Calculated properties

Task: estimate the HSE06 result for InB3P2Sb2 (space group P3m1, No. 156).
Answer: volume of the unit cell 143.7 Å³ and number of formula units Z 1

Task: estimate the HISS result for chalcopyrite TlAgSe2.
Answer: unit cell volume (Z = 4) 460.4 Å³ and volume per atom 28.78 Å³